At the HSE level, monoclinic HgCdRe2O8 (No. 12) shows a calculated minimum direct band gap of 3.65 eV, a calculated fundamental gap including spin–orbit effects of 3.52 eV and a calculated SOC-corrected minimum direct gap of 3.61 eV.

At the HSE level, triclinic LiSc2Cr3O6(CO3)2 (No. 2) shows a calculated minimum direct band gap of 4.62 eV.

According to HSE, monoclinic Cs2Cd3F8 (No. 12) has a calculated minimum direct band gap of 5.98 eV and a calculated fundamental gap including spin–orbit effects of 5.80 eV.

According to HSE, monoclinic GdCu2O4 (No. 15) has a calculated minimum direct band gap of 1.88 eV.

According to r2SCANh, NaZn5V5O17(SO4) (P1) has a calculated minimum direct band gap of 3.80 eV, a ρ of 4.06 g/cc and a decomposition energy (negative if stable) of 33 meV atom⁻¹.

At the HSE level, tetragonal SrZn2WN4 (No. 121) shows a calculated minimum direct band gap of 3.20 eV, a calculated fundamental gap including spin–orbit effects of 2.92 eV and a calculated SOC-corrected minimum direct gap of 3.19 eV.

According to r2SCAN+rVV10, C36H26Cl2N2O8 (P-1) has a calculated minimum direct band gap of 2.26 eV.

According to HSE, monoclinic Na2HoPuTe4 (No. 10) (remark: 4f levels left out) has a calculated minimum direct band gap of 1.76 eV.

According to HSE, wurtzite CdSe (No. 186) has a calculated minimum direct band gap of 1.53 eV, a ρ of 5.48 g/cc and a decomposition energy (negative if stable) of -432 meV atom⁻¹. Experiment gives CdSe (P63mc) a band gap of 1.7 eV (bulk) and a density of 5.6 g/cm³ (cadmoselite (β)).

At the G0W0 from r2SCAN, plus r2SCAN's shift by spin-orbit coupling level, tetragonal La2O2Te (No. 139) (using the r²SCAN-relaxed structure) shows a calculated minimum direct band gap of 3.66 eV.

According to HSE, ilmenite-type LiAsO3 (No. 148) has a calculated minimum direct band gap of 6.12 eV.

At the HSE level, tetragonal SrAm2Ti2O7 (No. 139) shows a calculated minimum direct band gap of 0.74 eV.